Computed values

R-3 BiI3(0001) on R-3m Sb2Te3(0001)
functional: r2SCAN+rVV10
W_sep: 0.250 J/m2
minimum distance across the interface d_min: 4.07 Å
potential step due to the interface dipole: -0.0319 eV